Sr2MgRh3As4 in P-4m2 by DFT (r2SCAN) => V_zz at the Sr nucleus -1.26 ×10²¹ V/m², EFG asymmetry parameter η at the Sr site 0.52, absolute value of the nuclear quadrupole coupling constant of strontium 9.27 MHz, highest Sr NQR frequency 1.51 MHz, V_zz at the Mg nucleus 0.26 ×10²¹ V/m², EFG asymmetry parameter η at the Mg site 0.00
Zr₄CN in Imma by DFT (r2SCAN) => V_zz at the C nucleus -0.56 ×10²¹ V/m², EFG asymmetry parameter η at the C site 0.05, V_zz at the N nucleus -0.64 ×10²¹ V/m², EFG asymmetry parameter η at the N site 0.04, absolute value of the nuclear quadrupole coupling constant of nitrogen 0.317 MHz, highest N NQR frequency 0.241 MHz
K₂Sc₂Bi₂S in I4/mmm by r2SCAN+rVV10 => V_zz at the K nucleus -0.78 ×10²¹ V/m², EFG asymmetry parameter η at the K site 0.00, absolute value of the nuclear quadrupole coupling constant of potassium 1.13 MHz, highest K NQR frequency 0.566 MHz, V_zz at the Sc nucleus -4.19 ×10²¹ V/m², EFG asymmetry parameter η at the Sc site 0.76
RbPH₂ in C2/c by DFT (r2SCAN) => V_zz at the Rb nucleus 1.31 ×10²¹ V/m², EFG asymmetry parameter η at the Rb site 0.83, absolute value of the nuclear quadrupole coupling constant of rubidium 4.23 MHz, highest Rb NQR frequency 2.35 MHz, V_zz at the P nucleus -12.8 ×10²¹ V/m², EFG asymmetry parameter η at the P site 0.78
La₈CoNi₂Ru in P2/m by DFT (r2SCAN) => V_zz at the Co nucleus 4.83 ×10²¹ V/m², EFG asymmetry parameter η at the Co site 0.87, absolute value of the nuclear quadrupole coupling constant of cobalt 49.1 MHz, highest Co NQR frequency 9.66 MHz, V_zz at the Ni nucleus -7.85 ×10²¹ V/m², EFG asymmetry parameter η at the Ni site 0.53
C₁₈H₁₄ClN₃ in P1̄ by r2SCAN+rVV10 => V_zz at the Cl nucleus 33.7 ×10²¹ V/m², EFG asymmetry parameter η at the Cl site 0.07, absolute value of the nuclear quadrupole coupling constant of chlorine 66.6 MHz, highest Cl NQR frequency 33.3 MHz
Tl₂InGaTe₄ in I4̄2m by r2SCAN+rVV10 => V_zz at the Tl nucleus -4.30 ×10²¹ V/m², EFG asymmetry parameter η at the Tl site 0.28, V_zz at the In nucleus -2.68 ×10²¹ V/m², EFG asymmetry parameter η at the In site 0.00, absolute value of the nuclear quadrupole coupling constant of indium 50.0 MHz, highest In NQR frequency 8.34 MHz
Pb₂CdO₂IBr in Cm by r2SCAN+rVV10 => V_zz at the Br nucleus -5.82 ×10²¹ V/m², EFG asymmetry parameter η at the Br site 0.98, absolute value of the nuclear quadrupole coupling constant of bromine 43.4 MHz, highest Br NQR frequency 24.9 MHz
SrEu₂V₂O₈ in R3̄m by DFT (r2SCAN) => V_zz at the Sr nucleus -12.7 ×10²¹ V/m², EFG asymmetry parameter η at the Sr site 0.00, absolute value of the nuclear quadrupole coupling constant of strontium 93.5 MHz, highest Sr NQR frequency 15.6 MHz, V_zz at the Eu nucleus -24.8 ×10²¹ V/m², EFG asymmetry parameter η at the Eu site 0.00
TiGe₂F₈ in C2/m by r2SCAN+U+rVV10 => V_zz at the Ti nucleus 1.06 ×10²¹ V/m², EFG asymmetry parameter η at the Ti site 0.29, absolute value of the nuclear quadrupole coupling constant of titanium 6.33 MHz, highest Ti NQR frequency 1.34 MHz, V_zz at the Ge nucleus -20.2 ×10²¹ V/m², EFG asymmetry parameter η at the Ge site 0.05
Zr₂Sb in Pnma by DFT (r2SCAN) => V_zz at the Sb nucleus 8.15 ×10²¹ V/m², EFG asymmetry parameter η at the Sb site 0.35, absolute value of the nuclear quadrupole coupling constant of antimony 107 MHz, highest Sb NQR frequency 31.4 MHz
Y₅As₄Te in C2/m by r2SCAN+rVV10 => V_zz at the Te nucleus -2.07 ×10²¹ V/m², EFG asymmetry parameter η at the Te site 0.80